Calculated properties

Compound; Space group; Case; Method; Result
skutterudite LaFe3CoSb12; #148; -; r²SCAN; volume 22 Å³/atom
La3FeAl3Ge2; P-62m; -; r2SCAN + SOC; orbital moments (spins along a, La) -0.001 μB
monoclinic Ru3Rh7; #12; -; r²SCAN; "density 12.45 g/cm³; energy above competing phases 34 meV/atom; cohesive energy 5.67 eV/atom; states at Fermi level 1.07 per eV per atom"
CuVF6; R-3; on the lattice of CrVF6; r²SCAN; "mean distance to the nearest neighbour 1.849 Å; mean distance from the Cu site to its 6 nearest neighbours 2.053 Å"